interface between Pt(111) and AlF3(01−12) by r2SCAN+rVV10 → spacing 2.36 Å
interface between Ni(111) and ZrSiO4(100) by r2SCAN+rVV10 → spacing 1.75 Å
interface between Rh(001) and MgO(001) by r2SCAN+rVV10 → spacing 2.46 Å
interface between NiAl(110) and HfC(110) by r2SCAN+rVV10 → spacing 2.07 Å
Bi(0001) on YTaO4(−111) (M′-fergusonite structure) by r2SCAN+rVV10 → spacing 2.52 Å
interface between NiAl(110) and PtSi(011) by r2SCAN+rVV10 → spacing 1.86 Å
interface between Ni(111) and LaAlO3(10−14) by r2SCAN+rVV10 → spacing 1.58 Å
interface between Au(001) and MgF2(100) by r2SCAN+rVV10 → spacing 2.75 Å